Computed values

- perovskite CaZrS3 (Pnma): PBE unit cell volume (20 atoms) 448.5 Å³
- HfPt (No. 51): HSE06 volume of the conventional unit cell 73.69 Å³, number of atoms in the cell 4
- AuCaSr₂ (No. 63): r2SCAN cell volume 617.3 Å³, number of atoms in the cell 16, volume per atom 38.58 Å³
- magnesium sulfide (No. 216): PBE volume of the unit cell (Z = 4) 184.9 Å³
- Mn₄RbSbTe₃ (No. 63): r2SCAN+rVV10 unit cell volume 1174 Å³, number of atoms in the cell 36
- CaN₂Ti (No. 129): PET-MAD-S 1.6 (machine-learned potential) unit cell volume (8 atoms) 108.2 Å³
- Si₅Sn (No. 119): WC unit cell volume 265.4 Å³, number of formula units Z 2, volume per atom 22.11 Å³
- SSe₉Zr₅ (No. 8): rev-vdW-DF2 volume of the conventional unit cell 747.4 Å³, number of formula units Z 2